{"compound": "SrPdO3", "space_group": "Cmcm", "system": "at 600 K", "method": "DFT (r2SCAN)", "a-axis lattice thermal conductivity of a single 100 nm grain [W/m-K]": 14, "b-axis lattice thermal conductivity of a single 100 nm grain [W/m-K]": 4.3, "grain-interior phonon thermal conductivity parallel to c at 100 nm grain size [W/m-K]": 7.3}
{"compound": "SrLaMo₂O₈", "space_group": "I-4", "system": "calculated at 300 K", "method": "r2SCAN+U", "a-axis lattice thermal conductivity of a single 100 nm grain [W/m-K]": 2.5, "b-axis lattice thermal conductivity of a single 100 nm grain [W/m-K]": 2.5, "grain-interior phonon thermal conductivity parallel to c at 100 nm grain size [W/m-K]": 2.1}
{"compound": "AuRhS₂", "space_group": "R-3m", "system": "calculated at 300 K", "method": "DFT (r2SCAN)", "a-axis lattice thermal conductivity of a single 100 nm grain [W/m-K]": 14, "b-axis lattice thermal conductivity of a single 100 nm grain [W/m-K]": 14, "grain-interior phonon thermal conductivity parallel to c at 100 nm grain size [W/m-K]": 12}
{"compound": "GaCrSe₃", "space_group": "Pnma", "system": "calculated at 600 K", "method": "DFT (r2SCAN)", "a-axis lattice thermal conductivity of a single 100 nm grain [W/m-K]": 1.3, "b-axis lattice thermal conductivity of a single 100 nm grain [W/m-K]": 6.1, "grain-interior phonon thermal conductivity parallel to c at 100 nm grain size [W/m-K]": 1.4}
{"compound": "MgMnTeO₆", "space_group": "P-31c", "system": "calculated at 600 K", "method": "r2SCAN+U", "a-axis lattice thermal conductivity of a single 100 nm grain [W/m-K]": 5.8, "b-axis lattice thermal conductivity of a single 100 nm grain [W/m-K]": 5.8, "grain-interior phonon thermal conductivity parallel to c at 100 nm grain size [W/m-K]": 2.5}
{"compound": "Fe₂MoO₄", "space_group": "C2/m", "system": "calculated at 600 K", "method": "r2SCAN+U", "a-axis lattice thermal conductivity of a single 100 nm grain [W/m-K]": 5.6, "b-axis lattice thermal conductivity of a single 100 nm grain [W/m-K]": 5.7, "grain-interior phonon thermal conductivity parallel to c at 100 nm grain size [W/m-K]": 6.0}
{"compound": "BaAlSi₄O₃N₅", "space_group": "Cmc2₁", "system": "calculated at 300 K", "method": "DFT (r2SCAN)", "a-axis lattice thermal conductivity of a single 100 nm grain [W/m-K]": 3.8, "b-axis lattice thermal conductivity of a single 100 nm grain [W/m-K]": 1.8, "grain-interior phonon thermal conductivity parallel to c at 100 nm grain size [W/m-K]": 2.6}
{"compound": "Cu2AlBSe4", "space_group": "I-4", "system": "at 300 K", "method": "DFT (r2SCAN)", "a-axis lattice thermal conductivity of a single 100 nm grain [W/m-K]": 2.4, "b-axis lattice thermal conductivity of a single 100 nm grain [W/m-K]": 2.4, "grain-interior phonon thermal conductivity parallel to c at 100 nm grain size [W/m-K]": 2.3}